DFT results

Nb2P4O15 (P21), S on O's site, site 2a at 0.16 0.21 0.32 by HSE06 (remark: further charges may be stable) => (3+/4+) charge transition level above the VBM 0.67 eV, (3+/4+) charge transition level below the CBM 4.67 eV, (2+/3+) charge transition level above the VBM 1.62 eV, (2+/3+) charge transition level below the CBM 3.72 eV, (0/2+) charge transition level above the VBM 2.77 eV, (0/2+) charge transition level below the CBM 2.57 eV
Zn3Te2Se (Cc), substitutional aluminum impurity at the zinc site, 4a position with (x, y, z) = (0, 0.08, 0) by HSE06 => (0/+) charge transition level above the VBM 2.21 eV, (0/+) charge transition level below the CBM 0.02 eV
CsTmZnSe3 (Cmcm), selenium vacancy, 8f lattice site located at 0, 0.38, 0.56 by HSE06 (remark: further charges may be stable; 4f levels left out) => (+/2+) charge transition level above the VBM 1.23 eV, (+/2+) charge transition level below the CBM 1.83 eV, (0/+) charge transition level above the VBM 1.31 eV, (0/+) charge transition level below the CBM 1.76 eV
AgAlTeSe (I2_12_12_1), selenium vacancy by r2SCAN+rVV10 with HSE06 band edges => (0/2+) charge transition level above the VBM 0.51 eV, (0/2+) charge transition level below the CBM 1.56 eV, (-/0) charge transition level above the VBM 1.66 eV, (-/0) charge transition level below the CBM 0.41 eV
Cu2CdSiTe2Se2 (Fmm2), Gd on Cd's site by HSE06 (remark: 4f levels left out) => (0/+) charge transition level above the VBM 1.17 eV, (0/+) charge transition level below the CBM 0.01 eV
BaAl4S7 (Pmn21), S vacancy, site 2a at 0 0.86 0.52 by r2SCAN with HSE06 band edges (remark: further charges may be stable) => (0/2+) charge transition level above the VBM 1.69 eV, (0/2+) charge transition level below the CBM 2.47 eV
K2Pb(OH)6 (R-3), K vacancy by DD-RSH-CAM (remark: further charges may be stable) => (-/0) charge transition level above the VBM 2.53 eV, (-/0) charge transition level below the CBM 3.44 eV
sulvanite-type Cu3TaS4, copper antisite on the tantalum site by HSE06 => (-/0) charge transition level above the VBM 0.79 eV, (-/0) charge transition level below the CBM 2.13 eV, (2-/-) charge transition level above the VBM 2.05 eV, (2-/-) charge transition level below the CBM 0.87 eV